- GaGe2InTe (space group C2221), (041) facet: r²SCAN+rVV10 surface energy 0.70 J/m2
- Br3GeI3Na2Sn (space group P21/m), (10-2) facet: r²SCAN+rVV10 surface energy 0.17 J/m2
- YZrPd6 (space group P63/mmc), (10-10) surface: r²SCAN surface energy 1.76 J/m2
- NbPtGe (niobium platinum germanide) (space group Pnma), (210) facet: r²SCAN surface energy 1.46 J/m2
- CdZn2Sn3N6 (cadmium zinc tin nitride) (space group Pna21), (100) facet: r²SCAN+rVV10 surface energy 1.74 J/m2
- NbRu3Ge2 (niobium ruthenium germanide) (space group P4/mmm), (101) facet, 11.4 Å thin film: HSE (remark: doubtful: it includes the strain energy of another functional's geometry) surface energy 2.04 J/m2
- Cu2HgSe2SnTe2 (space group C2), (100) facet: r²SCAN+rVV10 surface energy 0.40 J/m2
- BaZrNb2O8 (space group P-3m1), (11-20) surface, 8.8 Å film: r²SCAN surface energy 2.21 J/m2
- Ni3RuSi2 (nickel ruthenium silicide) (space group P21/m), (10-1) facet, NSP calculation: r²SCAN surface energy 2.29 J/m2
- Bi2MnTiO6 (bismuth manganese titanium oxide) (space group P21), (101) facet: r²SCAN+U surface energy 0.86 J/m2
- Ba4CaTe5 (space group R-3m), (11-20) surface, 7.2 Å film: GGA-PBEsol surface energy 0.60 J/m2
- intermetallic La2Pd4InAl (space group P-3m1), (10-10) facet, 3.9 Å thin film: GGA-PBEsol surface energy 1.47 J/m2
- C7FeSi4V20 (space group Cmm2), (131) facet: r²SCAN surface energy 2.88 J/m2
- maricite-type AgMgO4V, (100) facet, O-terminated, with V, Ag and 3 O beneath: r²SCAN surface energy 1.05 J/m2
- Fe(BF4)F (space group C2/c), (110) surface, ending in F over BF: r²SCAN+U surface energy 0.23 J/m2
- Sr24Hf5TiO36 (strontium hafnium titanium oxide) (space group P-3), (11-20) facet: r²SCAN surface energy 0.87 J/m2